First-principles data

| Crystal | Symmetry | System | Functional | Remark | Result |
|---|---|---|---|---|---|
| Rb2LiFeCl6 | Fm-3m | - | DFT-HSE06 | - | computed least direct gap 2.92 eV |
| Zn(N3)2 | C2, monoclinic | - | DFT-HSE06 | - | computed band gap 4.9 eV |
| TiSi/Si(110) metal-semiconductor junction, with interfacial Cl | - | - | r²SCAN with HSE06 band edges | this method failed its lab check | electron barrier 0.24 eV; hole barrier 0.88 eV |
| Ca3MnAl3Si2 | P-62m | - | DFT-r2SCAN | - | wavelength (dip in reflectance) 660 nm; reflectance (dip in reflectance) 47 % |
| Rb2Zn3PuF12 | R-3m, rhombohedral | - | r²SCAN shifted to the HSE06 gap | - | refractive index at long wavelengths 1.52; electronic permittivity 2.32; refractive index at 589 nm 1.54; birefringence at long wavelengths 0.021; birefringence at 589 nm 0.022; Abbe number 54 |
| Sm2DyYN4 | P2/m | - | DFT-r2SCAN | - | nearest neighbours (Dy–N) 2.46 Å; nearest neighbours (Y–N) 2.47 Å; nearest neighbours (Sm–N) 2.51 Å |
| GaAl2BN4 | I-4, tetragonal | external pressure of 6 GPa | PET-OMat-S (machine-learned potential) | - | volume 9 Å³ per atom |
| orthorhombic SrSnO3 | Pnma, orthorhombic | T = 600 K | DFT-r2SCAN | - | median free path (heat carriers) 11 nm; median speed (heat carriers) 3.2 km/s; median lifetime (heat carriers) 3.7 ps |